Calculated properties

compound	symmetry	functional	g(E_F) [per eV per atom]
BaCoIrAs2	I-4m2	r2SCAN meta-GGA	0.54
CoPtIrO6	P-31c	r²SCAN+U	0.15
ScPdGa5	P4/mmm	r2SCAN meta-GGA	0.32
Sc5HfPt6	Immm	r2SCAN meta-GGA	0.65